Q: What does r²SCAN give for Ag7RhF12 (space group R-3)?
A: The Rh magnetic moment is 0.23 μ_B.

Q: What does rev-vdW-DF2 give for BaSn2 (space group P-3m1)?
A: The magnetization M is 0.00 μ_B/atom.

Q: What does r²SCAN give for MgZrN2 (space group Pnma)?
A: The non-SOC r2SCAN band gap is 1.79 eV.

Task: estimate the r²SCAN result for SrP2TeO8 (space group P21/c).
Answer: m_e* (⊥ ab) 1.4 m₀, electron m* (∥ a) 6.6 m₀ and electron mass parallel to the b-axis 7.2 m₀

Q: What does r²SCAN give for Sr2Ni2Ag (space group Immm)?
A: The L* value is 76, the a* (CIELAB colour) is 2, the CIELAB b* (+ yellow, − blue) is -1 and the metric chroma C*_ab is 2.

Task: estimate the r2SCAN+U result for MgVO3 (space group Cmcm).
Answer: calculated band gap 2.53 eV

Task: estimate the HSE06 with r2SCAN's spin-orbit shift result for PtTeS on PdS2.
Answer: calculated energy gap of the bottom layer 2.21 eV and calculated energy gap of the top layer 1.23 eV

Task: estimate the r²SCAN result for TiNiIrZn (space group I-4m2).
Answer: σ_abs/V for a small spherical nanoparticle in water at λ = 400–700 nm 11 μm²/μm³ and σ_abs/V for a small spherical nanoparticle in water at λ = 700–1350 nm 4.5 μm²/μm³

Task: estimate the r²SCAN result for Y3Ag2Zn2 (space group C2/m).
Answer: free-carrier plasma energy without interband screening 3.02 eV, smallest principal value of unscreened ħω_p 2.24 eV, lowest plasmon energy ħω_pl 12.26 eV, plasmonic FOM (−Re ε/Im ε) at 633 nm 0.16, fraction of incident sunlight absorbed by an opaque specimen 42 % and luminous transmittance T_lum for a 10 nm thin film 33 %

Q: What does r²SCAN give for CrMnFe2 (space group Immm)?
A: The magnetisation μ_0M is 1.38 T and the spin polarization at the Fermi level is -12 %.

Task: estimate the r²SCAN result for Ac3CmZr4O14 (space group R-3m).
Answer: mean Bader basin volume V_Bader of Ac 20.9 Å^3, average Bader volume of Cm 17.8 Å^3, mean Bader basin volume V_Bader of Zr 10.3 Å^3 and mean Bader basin volume V_Bader of O 14.6 Å^3

Task: estimate the HSE06 result for Pd2AuF8 (space group C2/m).
Answer: ε_inf 4.52, refractive index 2.13, birefringence Δn 0.242, reflectance R (hν < E_g) 0.130 and α_e 20.3 Å³ per formula unit